Calculated properties

| Compound | Space group | Functional | Remark | Result |
|---|---|---|---|---|
| tetragonal K4CuFeF8 | P4/mmm, #123 | r2SCAN meta-GGA | another spin order may be lower | net moment per formula unit 5.00 μB |
| Fe3Co5 | P4/mmm | r2SCAN meta-GGA | - | magnetic moment 18.02 μB/formula unit |
| Rb2LiYSb2 | P-4m2 | r2SCAN meta-GGA | - | net moment per formula unit 0.00 μB |
| Ba7Bi8O24 | Pm-3m | r2SCAN meta-GGA | - | total magnetic moment 0.00 μB per formula unit |
| monoclinic Li3FeNi4O8 | C2/m, #12 | r2SCAN meta-GGA | another spin order may be lower | magnetic moment per formula unit 10.99 μB |
| cubic molybdenum(II) oxide | Pm-3m, #221 | r2SCAN meta-GGA | - | total magnetic moment per formula unit 0.00 μB |
| Na2U2O7 | C2/m | r2SCAN meta-GGA | - | total magnetic moment per formula unit 0.00 μB |
| Fe6PtGe | P4/mmm | v2-sregTM | another spin order may be lower | total magnetic moment per formula unit 14.50 μB |
| orthorhombic CsNdZnTe3 | Cmcm, #63 | DFT (PBE) | 4f moments left out | magnetic moment 0.00 μB/formula unit |
| NaOsSiO6 | P312 | r2SCAN meta-GGA | - | net magnetic moment 0.00 μB/formula unit |
| MgFe2F6 | Cmmm | r²SCAN+U | - | net moment per formula unit 4.00 μB |
| cubic titania | Im-3m, #229 | DFT (PBE) | - | magnetic moment per formula unit 0.00 μB |
| orthorhombic Bi2O(SO2)S | Cmme, #67 | r²SCAN+rVV10 | - | M_tot 0.00 μB per formula unit |
| hexagonal Ta6In3C4 | P-6m2, #187 | r2SCAN meta-GGA | - | total spin moment 0.00 μB/formula unit |
| orthorhombic BaSnRuO5 | Pmma, #51 | r2SCAN meta-GGA | - | magnetic moment 0.00 μB per formula unit |
| tetragonal NaGaTe2 | I4/mcm, #140 | r²SCANh | - | magnetic moment 0.00 μB per formula unit |
| tetragonal VGa2F4 | I4/mmm, #139 | DFT-LDA | another spin order may be lower | total magnetic moment per formula unit 2.02 μB |
| K2Ni3As3 | P-6m2 | r²SCAN+rVV10 | - | net moment 0.00 μB/formula unit |
| tetragonal BaCu4As3 | P4/mmm, #123 | r2SCAN meta-GGA | - | net moment 0.00 μB/formula unit |
| monoclinic TlPuTiCl6 | C2/c, #15 | r²SCAN+U+rVV10 | - | magnetic moment 7.00 μB/formula unit |
| K2PdBr5 | P4/m | r2SCAN meta-GGA | - | total spin moment 0.00 μB per formula unit |
| KCuTiS3 | Cmcm | r2SCAN meta-GGA | - | total magnetic moment per formula unit 0.00 μB |
| Fe8Co7Ni | Pm-3m | r2SCAN meta-GGA | - | total spin moment 37.82 μB per formula unit |
| Ni7Al | Fm-3m | revTPSS | - | net moment per formula unit 3.10 μB |
| cubic Zr2MnRu | Fm-3m, #225 | r2SCAN meta-GGA | - | magnetic moment 2.26 μB/formula unit |
| trigonal Y2ScS3 | P-3m1, #164 | DFT (PBEsol) | - | total magnetic moment per formula unit 0.00 μB |
| double perovskite La2FeCrO6 | R-3, #148 | r²SCAN+U | - | magnetic moment 2.0 μB/formula unit |
| triclinic In5SnSb3Te | P1, #1 | HSE06+D3 | - | total magnetic moment per formula unit 0.00 μB |
| hexagonal ZrFeSb | P6_3mc, #186 | optB88-vdW | other calculations of this phase find no net moment | total magnetic moment 0.94 μB/formula unit |
| ZnAl3HfN5 | R3m | r²SCAN+rVV10 | - | total magnetic moment 0.00 μB per formula unit |
| tetragonal Pb2TiNbO6 | P4/mmm, #123 | DFT (PBEsol) | - | magnetic moment 0.00 μB/formula unit |
| Li2RhGeO6 | Pnn2 | r2SCAN meta-GGA | - | total magnetic moment per formula unit 0.00 μB |